WMo3Se2S6 in P-6m2, at 300 K / r2SCAN+rVV10 / lattice thermal conductivity along the a axis within a single 100 nm grain: 36 W m-1 K-1 / κ_L ∥ b (within one 100 nm grain): 36 W m-1 K-1 / c-axis κ_ph within one 100 nm crystallite: 0.43 W m-1 K-1
Co2(TeO3)F2 in Pnma, at 600 K / r2SCAN+U / lattice thermal conductivity along the a axis within a single 100 nm grain: 1.7 W m-1 K-1 / κ_L ∥ b (within one 100 nm grain): 2.7 W m-1 K-1 / c-axis κ_ph within one 100 nm crystallite: 1.6 W m-1 K-1